First-principles data

With r2SCAN with spin–orbit coupling, we obtain for CaLaAgSe3 [Cmcm] a r2SCAN gap with SOC of 1.78 eV. With r2SCAN with spin–orbit coupling, we obtain for Sr₄SbAsO [I4mm] a r2SCAN gap with SOC of 1.37 eV. Calculations on KZn₄SbO₇ [P6₃mc] with r2SCAN with spin–orbit coupling yield a r2SCAN gap with SOC of 1.67 eV. With r2SCAN with spin–orbit coupling, we obtain for ReS2O9Cl [P-1] a r2SCAN gap with SOC of 2.83 eV. Calculations on SrMgF₄ [P2₁] with r2SCAN with spin–orbit coupling yield a r2SCAN gap with SOC of 7.72 eV. Calculations on K2MgI2Br2 [C2/m] with r2SCAN with spin–orbit coupling yield a r2SCAN gap with SOC of 4.14 eV. Calculations on MgHg2Te3 [Cmc21] with r2SCAN with spin–orbit coupling yield a r2SCAN gap with SOC of 0.53 eV. With r2SCAN with spin–orbit coupling, we obtain for Ca2BiTaO6 [P21/m] a r2SCAN gap with SOC of 1.60 eV.